Computed values

Compound  Symmetry  Method  Result
Cs2PdBrCl3  Amm2  r2SCAN+rVV10  cell volume 517.6 Å³; number of formula units Z 2; volume per atom 36.97 Å³
marcasite-type OsSb2  -  r2SCAN+rVV10  cell volume (6 atoms) 128.7 Å³
wurtzite MgTe  P63mc  r2SCAN  cell volume 134.9 Å³; number of atoms in the cell 4
Ta2Nb2Ru5Co  C2/m  r2SCAN  cell volume 300.5 Å³; number of formula units Z 2